formula  symmetry  functional  result
orthorhombic AgCa2  Pnma, No. 62  DFT-r2SCAN  plasma frequency 3.57 eV; rms Fermi velocity 4.77 ×10⁵ m/s; resistivity times mean free path 19.5 ×10⁻¹⁶ Ω m²; lowest plasma frequency 3.50 eV; highest plasma frequency 3.64 eV; resistivity times mean free path along best axis 18.8 ×10⁻¹⁶ Ω m²
tetragonal CaGaNY2  P4/mmm, No. 123  DFT-r2SCAN  sunlight absorbed by an opaque piece 56 %; daylight through a 10 nm film 26 %; width of hyperbolic range 0.00 eV; mean interband ε2 from 800 to 2500 nm 14